r²SCAN+rVV10 run on Ag3AsS4 in Pmn21 finished: density = 5.01 g/cc, energy above the convex hull of competing phases = 11 meV atom⁻¹, energy of cohesion = 3.23 eV per atom
r²SCAN+U+rVV10 run on Pb2Cu3O2(NO3)2(SeO3)2 in Cmc21 finished: volume magnetization μ0M = 0.10 T
hybrid DFT (HSE06) run on E-type Ho2Si2O7 in Pnma, #62 (remark: 4f levels left out) finished: computed Eg^dir = 6.94 eV
r²SCAN+rVV10 run on C6H10CdCl4N2 in P21/c finished: N RMS displacement per axis at 298 K = 0.170 Å, H RMS displacement per axis at 298 K = 0.229 Å, Cd RMS displacement per axis at 298 K = 0.137 Å, C RMS displacement per axis at 298 K = 0.161 Å, Cl RMS displacement per axis at 298 K = 0.166 Å
HSE06+BSE run on SnSi5N8 in Pm, #6 finished: binding energy of the lowest Q = 0 exciton = 0.529 eV, energy of the first bright exciton = 4.189 eV, n(589 nm) with excitonic effects = 2.137
DFT (r2SCAN) run on VPt12Zn3 in P4/mmm, #123 finished: magnetic moment per atom = 0.00 μB/atom
DFT (r2SCAN) run on a-Si–Zn–O (26.2 at.% Si, 10.7 at.% Zn and 63.1 at.% O) (remark: a learned potential made the glass) finished: ε(0) = 5.317
DFT (r2SCAN) run on YBO3 in Cmcm, #63 finished: ΔHf = -3.37 eV per atom
SCAN run on NaFeO6I in P312, #149 finished: hole effective mass mh* harmonically averaged over directions = 2.626 m0, highest spin magnetic moment among all atomic sites = 1.683 Bohr magnetons
DFT (r2SCAN) run on SrPdIrO6 in P-31c, #163, at a temperature of 300 K finished: cubic anharmonic force as a percentage of the harmonic force at classical thermal displacements = 14, percentage contribution of four-phonon processes to the scattering of heat-carrying phonons = 5, coherence contribution to lattice thermal conductivity in percent = 3
DFT (r2SCAN) run on La2MgCu4Zn3 in P-4m2 finished: ΔHf = -0.20 eV per atom
DFT (r2SCAN) run on La2Ir4ZnAs3 in P-4m2, #115 finished: ΔHf = -0.84 eV per atom
r²SCAN+rVV10 run on Y4P3S in R-3m, #166 finished: average volume per atom = 22.3 Å3/atom
r²SCAN+rVV10 with HSE06 band edges run on Ga2Te5 in Cmc21, #36, Te vacancy (VTe), Wyck. 4a, frac. coords. 0 0.14 0.57 (remark: further charges may be stable) finished: (0/2-) level relative to the valence band maximum = 1.03 eV, (0/2-) level's depth below the conduction band minimum = 0.21 eV
DFT (r2SCAN) run on Ta2V3Cu in P63/mmc finished: free-carrier plasma frequency = 2.89 eV, root-mean-square Fermi velocity = 2.51 ×10⁵ m/s, λ × ρ0 = 15.6 ×10⁻¹⁶ Ω m², ħω_p,min = 2.80 eV, largest principal value of ωp = 3.05 eV, best-axis ρλ = 14.2 ×10⁻¹⁶ Ω m²
r²SCAN+rVV10 run on hexagonal BN(0001) deposited on orthorhombic SnS(100) finished: work of separation = 0.319 J/m^2, shortest distance across the interface = 3.50 Å, interface dipole (ID) = -0.286 eV
DFT (r2SCAN) run on Ta3AlC2 MAX phase, at a temperature of 300 K finished: median speed of heat-carrying phonons along the lowest-κ direction = 2.1 km/s, median relaxation time τ of the heat carriers in the most thermally resistive direction = 66 ps
r²SCAN+rVV10 run on rhombohedral BaTiO3(11-20) deposited on orthorhombic SrSnO3(001) finished: work of separation = 2.94 J/m^2, shortest distance across the interface = 2.02 Å, interface dipole (ID) = -0.41 eV
r²SCAN+D3(BJ) run on ZrAs2O6F2 in P-3m1, #164 finished: average volume per atom = 14.8 Å3/atom
r²SCAN+rVV10 run on Ba2IrS in P21/m, #11 finished: optical absorption per unit volume of a small spherical particle in water between 400 and 700 nm = 13 μm²/μm³, optical absorption per unit volume of a small spherical particle in water between 700 and 1350 nm = 6.0 μm²/μm³
DFT (r2SCAN) run on Tl3Mg2US6 in C2/m finished: shortest U–S bond length = 2.63 Å, shortest Mg–S bond length = 2.65 Å, shortest Tl–S bond length = 3.20 Å
r²SCAN+rVV10 run on KCl in F-43m, #216 finished: computed Eg^dir = 5.29 eV [measured: KCl (Fm-3m): band gap 8.7 eV (single crystal, direct)]
HSE12 run on Sr4SbAs in P4/mmm, #123 finished: density of states within about 0.4 eV of the Fermi energy = 0.388 states/eV per atom
r²SCAN+rVV10 run on C12H8N2O9P2VZn2 in P-1, #2 finished: Curie–Weiss temperature = 0.52 K